{"formula": "Lu3As2Se", "sg": "P-3m1", "xc": "r²SCAN", "convex hull distance ΔE_hull [meV atom⁻¹]": 9, "cohesive energy (E_coh) [eV atom⁻¹]": 5.33, "DOS at the Fermi level [per eV per atom]": 0.22, "γ_bare [mJ/(mol K²)]": 3.12, "density [g/cc]": 9.20}
{"formula": "Ta5Tc3", "sg": "P4/mmm", "xc": "r²SCAN", "convex hull distance ΔE_hull [meV atom⁻¹]": 0.0, "cohesive energy (E_coh) [eV atom⁻¹]": 7.80, "DOS at the Fermi level [per eV per atom]": 0.29, "γ_bare [mJ/(mol K²)]": 5.52, "density [g/cc]": 15.11, "formation energy with SOC [eV atom⁻¹]": -0.493}
{"formula": "Sr2Ca6Mg", "sg": "P-6m2", "xc": "r²SCAN", "convex hull distance ΔE_hull [meV atom⁻¹]": 89, "cohesive energy (E_coh) [eV atom⁻¹]": 1.91, "DOS at the Fermi level [per eV per atom]": 0.81, "γ_bare [mJ/(mol K²)]": 17.19, "density [g/cc]": 1.84}
{"formula": "LiNb8O10", "sg": "I41/amd", "xc": "r²SCAN", "convex hull distance ΔE_hull [meV atom⁻¹]": 99, "cohesive energy (E_coh) [eV atom⁻¹]": 6.58, "DOS at the Fermi level [per eV per atom]": 0.40, "γ_bare [mJ/(mol K²)]": 18.1, "density [g/cc]": 6.43}
{"formula": "Y2FePdC", "sg": "P4/mmm", "xc": "r²SCAN", "convex hull distance ΔE_hull [meV atom⁻¹]": 40, "cohesive energy (E_coh) [eV atom⁻¹]": 5.44, "DOS at the Fermi level [per eV per atom]": 0.58, "γ_bare [mJ/(mol K²)]": 6.85, "density [g/cc]": 6.44}
{"formula": "Ba5Ag3", "sg": "P4/ncc", "xc": "r²SCAN", "convex hull distance ΔE_hull [meV atom⁻¹]": 16, "cohesive energy (E_coh) [eV atom⁻¹]": 2.53, "DOS at the Fermi level [per eV per atom]": 0.70, "γ_bare [mJ/(mol K²)]": 13.12, "density [g/cc]": 5.07}
{"formula": "dinickel boride (Ni2B)", "sg": "C2/m", "xc": "r²SCAN", "convex hull distance ΔE_hull [meV atom⁻¹]": 15, "cohesive energy (E_coh) [eV atom⁻¹]": 5.44, "DOS at the Fermi level [per eV per atom]": 0.43, "γ_bare [mJ/(mol K²)]": 3.06, "density [g/cc]": 8.12, "measured": "Ni2B (CuAl2 type, I4/mcm): density = 7.9 g/cm³"}
{"formula": "ZrVSn", "sg": "P4/nmm", "xc": "r²SCAN", "convex hull distance ΔE_hull [meV atom⁻¹]": 64, "cohesive energy (E_coh) [eV atom⁻¹]": 4.93, "DOS at the Fermi level [per eV per atom]": 0.50, "γ_bare [mJ/(mol K²)]": 3.51, "density [g/cc]": 7.22, "formation energy with SOC [eV atom⁻¹]": -0.388}
{"formula": "RaAgAmS3", "sg": "C2/m", "xc": "r²SCAN+rVV10", "convex hull distance ΔE_hull [meV atom⁻¹]": 46, "cohesive energy (E_coh) [eV atom⁻¹]": 4.45, "DOS at the Fermi level [per eV per atom]": 0.38, "γ_bare [mJ/(mol K²)]": 5.40, "density [g/cc]": 7.20, "formation energy with SOC [eV atom⁻¹]": -1.685}
{"formula": "La2ScPt3Sn4", "sg": "P-4m2", "xc": "r²SCAN", "convex hull distance ΔE_hull [meV atom⁻¹]": 94, "cohesive energy (E_coh) [eV atom⁻¹]": 5.16, "DOS at the Fermi level [per eV per atom]": 0.39, "γ_bare [mJ/(mol K²)]": 9.3, "density [g/cc]": 9.75, "formation energy with SOC [eV atom⁻¹]": -0.952}
{"formula": "Y2NiIn8", "sg": "P4/mmm", "xc": "r²SCAN", "convex hull distance ΔE_hull [meV atom⁻¹]": 0.0, "cohesive energy (E_coh) [eV atom⁻¹]": 3.36, "DOS at the Fermi level [per eV per atom]": 0.38, "γ_bare [mJ/(mol K²)]": 10.0, "density [g/cc]": 7.57}
{"formula": "La3Rh2Al9", "sg": "Immm", "xc": "r²SCAN", "convex hull distance ΔE_hull [meV atom⁻¹]": 77, "cohesive energy (E_coh) [eV atom⁻¹]": 4.58, "DOS at the Fermi level [per eV per atom]": 0.40, "γ_bare [mJ/(mol K²)]": 13.2, "density [g/cc]": 5.13}
{"formula": "TiTa2W5", "sg": "I4/mmm", "xc": "r²SCAN", "convex hull distance ΔE_hull [meV atom⁻¹]": 54, "cohesive energy (E_coh) [eV atom⁻¹]": 7.60, "DOS at the Fermi level [per eV per atom]": 0.84, "γ_bare [mJ/(mol K²)]": 15.76, "density [g/cc]": 16.92, "formation energy with SOC [eV atom⁻¹]": -0.045}
{"formula": "TiCu2P2", "sg": "P6_3/mmc", "xc": "r²SCAN", "convex hull distance ΔE_hull [meV atom⁻¹]": 67, "cohesive energy (E_coh) [eV atom⁻¹]": 4.39, "DOS at the Fermi level [per eV per atom]": 0.38, "γ_bare [mJ/(mol K²)]": 4.50, "density [g/cc]": 5.49}
{"formula": "Ca2NiGa3", "sg": "P63/mmc", "xc": "r²SCAN", "convex hull distance ΔE_hull [meV atom⁻¹]": 50, "cohesive energy (E_coh) [eV atom⁻¹]": 3.39, "DOS at the Fermi level [per eV per atom]": 0.36, "γ_bare [mJ/(mol K²)]": 5.04, "density [g/cc]": 5.17}
{"formula": "ThNiPH", "sg": "P4/nmm", "xc": "r²SCAN", "convex hull distance ΔE_hull [meV atom⁻¹]": 0.0, "cohesive energy (E_coh) [eV atom⁻¹]": 5.10, "DOS at the Fermi level [per eV per atom]": 0.09, "γ_bare [mJ/(mol K²)]": 0.88, "density [g/cc]": 9.28, "formation energy with SOC [eV atom⁻¹]": -1.020}